HSEsol run on trigonal F6 Ga1 Li1 Tl2 (#164) finished: electron band mass = 0.55 m0
r²SCAN+rVV10 run on orthorhombic As3 Ba2 Pt1 (#69) finished: colour parameter L* = 70, a* value = 2, color parameter b* = -1, metric chroma C*_ab = 2
r²SCAN+U run on cubic Am1 Fe1 K1 O6 Sr1 (#216) finished: NN Fe–O separation = 1.99 angstrom, NN Am–O separation = 2.07 angstrom, NN K–O separation = 2.87 angstrom, NN Sr–O separation = 2.87 angstrom
r²SCAN, against HSE06's band edges run on o-zirconium(IV) nitride, H_i center finished: donor depth below E_c = 0.19 eV, depth ΔE of the deepest defect level from the closer of E_c and E_v = 0.19 eV, E_A − E_V = 1.80 eV, ΔE_form(H_i, q = +1) at the VBM = -0.32 eV
r²SCAN+rVV10 run on rhombohedral Cl6 Cs1 Na1 Sr2 (#146) finished: mean Cs Bader volume = 40.4 Å³, mean Na Bader volume = 10.2 Å³, mean Sr Bader volume = 18.8 Å³, mean Cl Bader volume = 38.2 Å³
r²SCAN+rVV10 run on monoclinic rubidium tetraiodozincate (#11) finished: electron DOS mass m_de = 0.47 m0, N_C (300 K) = 8e+18 cm⁻³, spacing of the two lowest CBs = 0.51 eV, m_h* = 0.93 m0, DOS effective mass m*_DOS (holes) = 2.3 m0, effective density of states in the valence band at 300 K = 8.9e+19 cm⁻³
r²SCAN run on monoclinic Al1 La3 Zn3 (#12) finished: per-atom electron population of the occupied La(5d) states = 2.5, mean energy of the filled lanthanum 5d states measured from the Fermi level = -1.49 eV, per-atom electron population of the occupied La(4f) states = 0.1, mean energy of the filled lanthanum 4f states measured from the Fermi level = -1.03 eV, per-atom electron population of the occupied Zn(3d) states = 9.9, mean energy of the filled zinc 3d states measured from the Fermi level = -7.23 eV
HSE06 run on monoclinic Ca5 Sn1 Te6 (#12), (10-1) surface, Ca5 Sn1 Te6-terminated, with Ca5 Sn1 Te6 beneath, from the bulk band edges finished: surface ionization potential = 4.78 eV
LAK run on δ-lithium metaaluminate, (110) surface, 9.6 Å thick film (remark: doubtful: it includes the strain energy of another functional's geometry) finished: surface energy = 2.19 J/m²
r²SCAN+rVV10 shifted to the HSE06 gap run on monoclinic C6H16Cl2N4O10 (#14) finished: E_onset (direct absorption, α = 1/μm) = 5.88 eV, calculated excess of the optical onset over the energy gap = 0.54 eV, E_onset (direct absorption, α = 10/μm) = 6.13 eV, direct optical absorption coefficient α at λ = 589 nm = 0.00 per μm, ideal PCE at 0.5 μm absorber thickness (direct transitions only) = 0.0 %
r²SCAN+U run on orthorhombic Ba1 Cu1 O5 Tm2 (#62) (remark: 4f levels left out) finished: calculated minimum direct energy gap = 2.15 eV
HLE16 run on BaAg2SiTeS2Se (Cm) finished: electron band mass = 0.29 m0
HSE06 run on pyrite-type zinc disulfide finished: calculated minimum direct energy gap = 2.86 eV
r²SCAN run on tetragonal Ir5 Mo1 Pt3 (#132) finished: volume per atom = 14.7 Å3/atom
r²SCAN run on TiTe (P63/mmc) finished: enthalpy of formation = -0.76 eV per atom
PBEsol+DMFT run on tetragonal Ni1 Pd3 (#139), (100) surface, 3.8 Å thick film finished: max. long-lived d moment (PM state) = 0.881 Bohr magnetons, maximum short-time (τ = 0) d-shell moment = 1.069 Bohr magnetons